Crystal & Symmetry & Functional & Result \\
\hline
CsWN$_2$F & P4/mmm, no. 123 & DFT (PBEsol) & volume of the unit cell (Z = 1) 71.39 Å³; volume per atom 14.28 Å³ \\
SrCaNd$_2$Co$_4$ & P3m1, no. 156 & DFT (r2SCAN) & volume of the unit cell 207.2 Å³; number of formula units Z 1 \\
Sr$_3$CaS$_4$ & Cmmm, no. 65 & DFT (LDA) & volume of the unit cell (16 atoms) 398.6 Å³; volume per atom 24.91 Å³ \\
Lu$_2$TaNbSe$_8$ & C2, no. 5 & PET-OMat-S (machine-learned potential) & volume of the unit cell 587.1 Å³; number of formula units Z 2 \\